First-principles data

Task: estimate the r²SCAN+D3(BJ)+SOC result for In3As2 (R-3m, rhombohedral).
Answer: calculated band-gap energy 0.00 eV

Task: estimate the DFT (LDA) result for MgMnSe2 (P4/mmm, tetragonal) (under 10 GPa pressure) (remark: not the ground state).
Answer: calculated band-gap energy 0.00 eV

Task: estimate the evGW@r²SCAN result for In3Ga2P2Sb3 (C2, monoclinic).
Answer: calculated band-gap energy 0.88 eV

Task: estimate the hybrid DFT (HSE06) result for CoB2S4O16 (P21/c).
Answer: calculated band-gap energy 5.09 eV

Q: What does DFT (r2SCAN) give for Sc2MgNi (P4/mmm, tetragonal)?
A: The calculated band-gap energy is 0.00 eV.

Q: What does N12 give for RhAu5 (C2/m, monoclinic)?
A: The calculated band-gap energy is 0.00 eV.

Task: estimate the hybrid DFT (HSE06) result for Li2Mn(SO4)2·2H2O (P21/c, monoclinic).
Answer: calculated band-gap energy 6.16 eV

Task: estimate the r²SCAN+U+rVV10 result for Cs2AgCrCl6 double perovskite (Fm-3m, cubic).
Answer: calculated band-gap energy 1.92 eV

Q: What does DD-r²SCANH give for BaPbHgO2Br2 (Cm)?
A: The calculated band-gap energy is 4.70 eV.

Q: What does DFT (r2SCAN) give for Sr2AuZn3 (Fmmm, orthorhombic)?
A: The calculated band-gap energy is 0.00 eV.

Task: estimate the r²SCAN+rVV10 result for RbLi2(NH2)3 (Cmcm, orthorhombic).
Answer: calculated band-gap energy 2.60 eV

Q: What does hybrid DFT (HSE06) give for ZnGa2SnN4 (Pm, monoclinic)?
A: The calculated band-gap energy is 1.54 eV.

Q: What does DFT (LDA) give for SrScPO (Pmc21, orthorhombic)?
A: The calculated band-gap energy is 1.14 eV.

Task: estimate the hybrid DFT (HSE06) result for orthorhombic lanthanum orthoferrite.
Answer: calculated band-gap energy 3.66 eV

Task: estimate the DFT (r2SCAN) result for Fe7Ni3 (C2/m, monoclinic).
Answer: calculated band-gap energy 0.00 eV

Task: estimate the hybrid DFT (HSE06) result for GeV2I6 (C2/m, monoclinic).
Answer: calculated band-gap energy 2.69 eV